First-principles data

[DFT (r2SCAN)] InTa2S4 in Imm2, no. 44: EFG V_zz (In) = 3.13 ×10²¹ V/m², η of the EFG at In = 0.01, In quadrupolar coupling magnitude = 58.5 MHz, highest In NQR frequency = 9.75 MHz, EFG V_zz (Ta) = -9.21 ×10²¹ V/m², η of the EFG at Ta = 0.02
[hybrid DFT (HSE06)] rock-salt KH, K_{i}: transition level ε(+/0) measured from the VBM = 4.36 eV, transition level ε(+/0) measured down from the CBM = 0.14 eV
[r2SCAN+U] Ba5Mo2O10 in Cc, no. 9: maximum local spin magnetic moment μ_spin within a sphere = 0.46 μB, energy by which the best altermagnetic configuration is favored over the best non-altermagnetic one = -1.5 meV per magnetic atom
[GLLB-SC] Mg3HgS4 in Cmmm, no. 65, applied [100]–[010] shear of +1.8%: calculated band-gap energy = 1.1 eV
[DFT (r2SCAN)] CaIn in Pm-3m, no. 221: Fermi-level DOS projected onto Ca 3d orbitals (per eV per Ca atom) = 0.31, Fermi-level DOS projected onto In 5s orbitals (per eV per In atom) = 0.044, Fermi-level DOS projected onto In 5p orbitals (per eV per In atom) = 0.47
[hybrid DFT (HSE06)] Sr4SbP2 in I-42d, no. 122, V_{P}^0, 28-atom host supercell: average DOS within approximately ±0.4 eV of the Fermi level = 0.374 states/eV per atom
[DFT (r2SCAN)] ScNbNi2Sn2 in Pmn2_1, no. 31: non-SOC r2SCAN band gap = 0.41 eV
[r2SCAN+rVV10] C16H20Cl2FeMnN6O2 in P-1, no. 2: paramagnetic Curie–Weiss temperature = -1.9 K
[DFT (r2SCAN)] La2MgPd4Al3 (100) surface in P-4m2, no. 115, LaPd2Al2-terminated, with LaMgPd2Al beneath: work function φ = 3.8 eV
[DFT (r2SCAN)] AgBO2 in Cc: highest polar longitudinal optical phonon frequency = 1489 cm⁻¹
[r2SCAN+D3(BJ)] WMoS4 in Cm, no. 8, Sc_{Mo} (site 1 of 2), 1 of 6 replaced (remark: doubtful): net magnetic moment of the simulation cell (spin only) = 0.236 μB, maximum spin magnetic moment on a single atom = 0.076 μB
[r2SCAN+U shifted to the HSE06 gap] Mn3O2F4 in P42/mnm: optical absorption edge at 1 μm⁻¹ (direct transitions only) = 3.13 eV, calculated absorption onset energy minus bandgap = 0.00 eV, optical absorption edge at 10 μm⁻¹ (direct transitions only) = 3.26 eV, direct-transition absorption coefficient α(589 nm) = 0.00 per μm, limiting efficiency of a 0.5-micrometre-thick solar cell based on the direct absorption spectrum = 2.8 %
[r2SCAN+U+rVV10] Ni(OH)2 in P-3m1, no. 164: linear pressure coefficient of E_g = 76.6 meV/GPa, calculated change in band gap per unit volumetric strain = -4.97 eV, calculated direct band gap deformation potential ∂E_g,dir/∂ln V = -5.03 eV, fractional change in magnetic moment per fractional change in volume = 0.01, bulk modulus B = 64.9 GPa [expt.: bulk modulus = 88 GPa]
[r2SCAN with spin–orbit coupling] Mn2WGe in Pmmm, no. 47: Mn orbital magnetic moment (spin quantization axis along c) = 0.062 μB
[r2SCAN+U] NiMn2O4 in Fdd2, no. 43: electron band mass = 1.40 mₑ
[DFT (r2SCAN)] Tb2Ti2O5S2 in I4/mmm, no. 139: heat of formation = -3.2 eV/atom
[r2SCAN+rVV10] NiAu3As8 in R-3, no. 148, Pd_{Au}, x_Pd = 8.33%: average DOS within approximately ±0.4 eV of the Fermi level = 0.391 states/eV per atom
[DFT (r2SCAN)] Y3O in P6_322, no. 182: DOS at E_F = 0.86 per eV per atom
[DFT (PBEsol)] TaNb2Co8Al in R3m, no. 160, ferromagnetic (11-20) planes stacked antiferromagnetically: mean atomic volume = 12 Å3/atom
[HSE06 with spin–orbit coupling] AgScS2 in P-3m1, electrons: Seebeck coefficient at 900 K and a carrier concentration of 1e+18 cm⁻³ = -698 μV/K, Seebeck coefficient at 900 K and a carrier concentration of 1e+19 cm⁻³ = -500 μV/K, Seebeck coefficient at 900 K and a carrier concentration of 1e+20 cm⁻³ = -306 μV/K, Seebeck coefficient at 900 K and a carrier concentration of 1e+21 cm⁻³ = -139 μV/K
[DFT (r2SCAN)] Na3Co2SbO6 in C2/m, no. 12: calculated density = 5.08 g cm⁻³, E_coh per atom = 4.31 eV/atom
[DD-RSH-CAM] ZnIn2TeSe3 in P1, no. 1, N_{Se}, Wyck. 1a, frac. coords. 0.39 0.92 0.26 (remark: further charges may be stable): transition level ε(0/-) measured from the VBM = 1.03 eV, transition level ε(0/-) measured down from the CBM = 0.95 eV
[DFT (r2SCAN)] hexagonal YPO4 in P6222: O quadrupolar coupling magnitude = 4.57 MHz, highest O NQR frequency = 1.34 MHz
[DFT (r2SCAN)] CaLa2Pd4As4 in Pmmm: Bader partial charge averaged over Ca sites = 1.45 e, Bader partial charge averaged over La sites = 1.63 e, Bader partial charge averaged over Pd sites = -0.51 e, Bader partial charge averaged over As sites = -0.66 e